Formula, Space group, Theory, Result
Ba₂SrMoO₆, "P2₁/c, no. 14", r²SCAN shifted to the HSE06 gap, refractive index at long wavelengths 2.11; electronic permittivity 4.46; refractive index at 589 nm 2.19; birefringence at long wavelengths 0.012; birefringence at 589 nm 0.013; Abbe number 19
CaCu₂SiS₄, "I4̄2m, no. 121", r²SCAN, electron mass (in the ab plane) 1.2 m_e; electron mass (along c) 0.68 m_e
TiNi₃, "R3̄m, no. 166", "PBEsol+DMFT at 600 K with a fixed double counting, paramagnetic", "paramagnet's gap by DMFT 0.0 eV; mass enhancement by DMFT 1.29; electronic heat capacity coefficient γ by DMFT, per formula unit 3.8 mJ/(mol K²); largest instantaneous local moment along one axis by DMFT 1.61 μB; paramagnet's largest lasting local moment along one axis by DMFT 0.05 μB"
Ti3NbFe2, P4/mmm, HSE, volume 14.3 Å³ per atom